Ba3Rh3In2 (space group #62) was studied in r2SCAN meta-GGA, where its shortest Rh–In distance equals 2.63 angstrom and its shortest Ba–Rh distance equals 3.02 angstrom.

Within r2SCAN meta-GGA, TlSr2Cu2AmO7 (space group #25) is found to have a shortest Cu–O distance of 1.92 angstrom, a shortest Tl–O distance of 2.10 angstrom, a shortest Am–O distance of 2.44 angstrom and a shortest Sr–O distance of 2.50 angstrom.

Within r2SCAN meta-GGA, CrPd6Cu3 (space group #11) is found to have a shortest Cr–Pd distance of 2.59 angstrom, a shortest Pd–Cu distance of 2.59 angstrom and a smallest palladium–palladium separation d_min of 2.69 angstrom.

Ca2Pd2Ga (space group #15) was studied in r2SCAN meta-GGA, where its shortest Pd–Ga distance equals 2.53 angstrom and its shortest Ca–Pd distance equals 3.03 angstrom.

KCuP2S5 (space group #14) was studied in r2SCAN meta-GGA, where its shortest P–S distance equals 1.97 angstrom, its shortest Cu–S distance equals 2.26 angstrom and its shortest K–S distance equals 3.30 angstrom.

Within r2SCAN meta-GGA, GaPSeS3 (space group #1) is found to have a shortest P–S distance of 2.05 angstrom, a shortest P–Se distance of 2.21 angstrom and a shortest Ga–S distance of 2.30 angstrom.

Y3PtIn5 (space group P-62m) was studied in r2SCAN meta-GGA, where its shortest Pt–In distance equals 2.87 angstrom, its smallest indium–indium separation d_min equals 2.90 angstrom and its shortest Y–Pt distance equals 2.97 angstrom.

Cm2SnS5 (space group #55) was studied in r2SCAN meta-GGA, where its shortest Sn–S distance equals 2.57 angstrom and its Cm–S nearest-neighbor distance equals 2.78 angstrom.

Within r²SCAN+rVV10, Ba2CdBiSb (space group #36) is found to have a shortest Cd–Sb distance of 2.92 angstrom, a shortest Cd–Bi distance of 3.12 angstrom and a shortest Ba–Sb distance of 3.39 angstrom.

Within r2SCAN meta-GGA, Pt6ZnGa (space group P4/mmm) is found to have a shortest Pt–Ga distance of 2.76 angstrom, a smallest platinum–platinum separation d_min of 2.76 angstrom and a shortest Pt–Zn distance of 2.76 angstrom.

Within r²SCAN+rVV10, Ba3GdInS6 (space group R-3c) is found to have a shortest In–S distance of 2.63 angstrom, a shortest Gd–S distance of 2.79 angstrom and a shortest Ba–S distance of 3.16 angstrom.

HfTi3C2S2 (space group #156) was studied in r2SCAN meta-GGA, where its shortest Ti–C distance equals 2.17 angstrom, its shortest Hf–C distance equals 2.25 angstrom and its shortest Ti–S distance equals 2.52 angstrom.

Within r2SCAN meta-GGA, Ca2Au7Zn12 (space group #174) is found to have a shortest Au–Zn distance of 2.56 angstrom, a shortest Ca–Au distance of 3.15 angstrom and a shortest Ca–Zn distance of 3.25 angstrom.

Within r2SCAN meta-GGA, MoO3 (space group #7) is found to have a shortest Mo–O distance of 1.75 angstrom.

Sc3RuZn8 (space group #160) was studied in r2SCAN meta-GGA, where its smallest zinc–zinc separation d_min equals 2.49 angstrom, its shortest Sc–Ru distance equals 2.74 angstrom and its shortest Sc–Zn distance equals 2.86 angstrom.

Within r2SCAN meta-GGA, Mg2SnGeP4 (space group #82) is found to have a shortest Ge–P distance of 2.34 angstrom, a shortest Sn–P distance of 2.52 angstrom and a shortest Mg–P distance of 2.53 angstrom.

Within r2SCAN meta-GGA, Pt12Si5 (space group #87) is found to have a shortest Pt–Si distance of 2.40 angstrom.

Pr2Co5B2 (space group #63) was studied in r2SCAN meta-GGA, where its shortest Co–B distance equals 2.01 angstrom, its smallest cobalt–cobalt separation d_min equals 2.54 angstrom and its shortest Pr–Co distance equals 2.90 angstrom.

Within r²SCAN+rVV10, Cs2NaInI6 (space group Fm-3m) is found to have a shortest In–I distance of 2.90 angstrom, a shortest Na–I distance of 3.07 angstrom and a shortest Cs–I distance of 4.23 angstrom.

MgAu2Ga (space group P63/mmc) was studied in r2SCAN meta-GGA, where its shortest Au–Ga distance equals 2.65 angstrom and its shortest Mg–Au distance equals 2.89 angstrom.

Y3Pd2Zn9 (space group #71) was studied in r2SCAN meta-GGA, where its smallest zinc–zinc separation d_min equals 2.49 angstrom, its shortest Pd–Zn distance equals 2.60 angstrom and its shortest Y–Zn distance equals 2.99 angstrom.

PuOsB4 (space group #55) was studied in r2SCAN meta-GGA, where its smallest boron–boron separation d_min equals 1.74 angstrom, its shortest Os–B distance equals 2.27 angstrom and its shortest Pu–B distance equals 2.65 angstrom.

Sc3Pt2In3 (space group #189) was studied in r2SCAN meta-GGA, where its shortest Sc–Pt distance equals 2.79 angstrom and its shortest Pt–In distance equals 2.93 angstrom.

Na2CdIrF8 (space group #65) was studied in r2SCAN meta-GGA, where its shortest Ir–F distance equals 1.93 angstrom, its shortest Cd–F distance equals 2.07 angstrom and its shortest Na–F distance equals 2.21 angstrom.

C12H20OS4 (space group #2) was studied in r²SCAN+rVV10, where its shortest C–H distance equals 1.08 angstrom, its smallest carbon–carbon separation d_min equals 1.34 angstrom, its shortest O–S distance equals 1.50 angstrom, its shortest C–S distance equals 1.75 angstrom and its smallest sulfur–sulfur separation d_min equals 2.05 angstrom.

Within r²SCAN+rVV10, C4H8N2O5 (space group #14) is found to have a shortest H–O distance of 0.97 angstrom, a shortest H–N distance of 1.04 angstrom, a shortest C–H distance of 1.09 angstrom and a shortest C–O distance of 1.22 angstrom.

Mg2Pd5Si3 (space group #36) was studied in r2SCAN meta-GGA, where its shortest Pd–Si distance equals 2.37 angstrom, its shortest Mg–Si distance equals 2.67 angstrom and its shortest Mg–Pd distance equals 2.76 angstrom.

MoRu5 (space group #8) was studied in r2SCAN meta-GGA, where its shortest Mo–Ru distance equals 2.64 angstrom and its smallest ruthenium–ruthenium separation d_min equals 2.64 angstrom.

Within r2SCAN meta-GGA, HfTaGe (space group #129) is found to have a smallest tantalum–tantalum separation d_min of 2.71 angstrom, a shortest Ta–Ge distance of 2.75 angstrom and a shortest Hf–Ge distance of 2.78 angstrom.

Within r²SCAN+rVV10, Zn(NH3)2Se4 (space group #4) is found to have a shortest N–H distance of 1.02 angstrom, a shortest Zn–N distance of 2.04 angstrom and a smallest selenium–selenium separation d_min of 2.35 angstrom.

Sc4Cu2AuGa (space group #166) was studied in r2SCAN meta-GGA, where its shortest Sc–Cu distance equals 2.79 angstrom, its shortest Sc–Au distance equals 2.86 angstrom and its shortest Sc–Ga distance equals 2.86 angstrom.

Within r²SCAN+U, Sr2La6Cu3IrO16 (space group C2/m) is found to have a shortest Cu–O distance of 1.91 angstrom, a shortest Ir–O distance of 1.97 angstrom, a shortest La–O distance of 2.29 angstrom and a shortest Sr–O distance of 2.39 angstrom.